| crystal | space group | theory | result |
|---|---|---|---|
| IrSiS | #14 | r²SCAN shifted to the HSE06 gap | calculated absorption onset relative to the band gap 0.13 eV; photon energy hν at the 10 per micron onset of direct absorption 2.45 eV; optical absorption coefficient for vertical transitions at a wavelength of 589 nm 6.6 per μm; maximum theoretical PV efficiency for a 0.5-micrometer-thick absorber (direct absorption only) 21.9 % |
| C$_{11}$H$_{19}$Cl$_2$NO$_3$RuS$_2$ | #2 | r²SCAN+rVV10 shifted to the HSE06 gap | calculated absorption onset relative to the band gap 0.08 eV; photon energy hν at the 10 per micron onset of direct absorption 2.39 eV; optical absorption coefficient for vertical transitions at a wavelength of 589 nm 0.00 per μm; maximum theoretical PV efficiency for a 0.5-micrometer-thick absorber (direct absorption only) 9.5 % |
| CuGdSrTe$_3$ | #63 | r²SCAN+rVV10 shifted to the HSE06 gap | calculated absorption onset relative to the band gap 0.42 eV; photon energy hν at the 10 per micron onset of direct absorption 2.57 eV; optical absorption coefficient for vertical transitions at a wavelength of 589 nm 3.7 per μm; maximum theoretical PV efficiency for a 0.5-micrometer-thick absorber (direct absorption only) 19.4 % |
| Mn2RhO6 | P-31m | r²SCAN+U+rVV10 shifted to the HSE06 gap | calculated absorption onset relative to the band gap 0.12 eV; photon energy hν at the 10 per micron onset of direct absorption 1.63 eV; optical absorption coefficient for vertical transitions at a wavelength of 589 nm 2.1 per μm; maximum theoretical PV efficiency for a 0.5-micrometer-thick absorber (direct absorption only) 28.5 % |
| Mn$_2$O$_3$ | #15 | r²SCAN+U shifted to the HSE06 gap | calculated absorption onset relative to the band gap 0.09 eV; photon energy hν at the 10 per micron onset of direct absorption 2.86 eV; optical absorption coefficient for vertical transitions at a wavelength of 589 nm 0.00 per μm; maximum theoretical PV efficiency for a 0.5-micrometer-thick absorber (direct absorption only) 10.6 % |
| C$_{21}$H$_{18}$O$_7$ | #1 | r²SCAN+rVV10 shifted to the HSE06 gap | calculated absorption onset relative to the band gap 0.01 eV; photon energy hν at the 10 per micron onset of direct absorption 2.52 eV; optical absorption coefficient for vertical transitions at a wavelength of 589 nm 0.00 per μm; maximum theoretical PV efficiency for a 0.5-micrometer-thick absorber (direct absorption only) 11.9 % |
| PbTlCsBr$_6$ | #149 | r²SCAN+rVV10 shifted to the HSE06 gap | calculated absorption onset relative to the band gap 0.28 eV; photon energy hν at the 10 per micron onset of direct absorption 3.28 eV; optical absorption coefficient for vertical transitions at a wavelength of 589 nm 0.00 per μm; maximum theoretical PV efficiency for a 0.5-micrometer-thick absorber (direct absorption only) 5.5 % |
| MgFeNpO6 | P-31c | r²SCAN+U shifted to the HSE06 gap | calculated absorption onset relative to the band gap 0.04 eV; photon energy hν at the 10 per micron onset of direct absorption 3.43 eV; optical absorption coefficient for vertical transitions at a wavelength of 589 nm 0.00 per μm; maximum theoretical PV efficiency for a 0.5-micrometer-thick absorber (direct absorption only) 8.3 % |
| Mg$_2$TeI$_2$ | #166 | r²SCAN+rVV10 shifted to the HSE06 gap | calculated absorption onset relative to the band gap 0.84 eV; photon energy hν at the 10 per micron onset of direct absorption 3.80 eV; optical absorption coefficient for vertical transitions at a wavelength of 589 nm 0.00 per μm; maximum theoretical PV efficiency for a 0.5-micrometer-thick absorber (direct absorption only) 2.1 % |
| Zn$_2$Gd$_2$SbAsO$_2$ | #99 | r²SCAN shifted to the HSE06 gap | calculated absorption onset relative to the band gap 0.70 eV; photon energy hν at the 10 per micron onset of direct absorption 2.31 eV; optical absorption coefficient for vertical transitions at a wavelength of 589 nm 4.7 per μm; maximum theoretical PV efficiency for a 0.5-micrometer-thick absorber (direct absorption only) 19.7 % |
| Ag$_6$SrO$_4$ | #52 | r²SCAN shifted to the HSE06 gap | calculated absorption onset relative to the band gap 0.37 eV; photon energy hν at the 10 per micron onset of direct absorption 2.85 eV; optical absorption coefficient for vertical transitions at a wavelength of 589 nm 0.013 per μm; maximum theoretical PV efficiency for a 0.5-micrometer-thick absorber (direct absorption only) 13.4 % |
| Nb$_2$OTe$_4$Cl$_{10}$ | #2 | r²SCAN+rVV10 shifted to the HSE06 gap | calculated absorption onset relative to the band gap 0.16 eV; photon energy hν at the 10 per micron onset of direct absorption 1.70 eV; maximum theoretical PV efficiency for a 0.5-micrometer-thick absorber (direct absorption only) 26.3 % |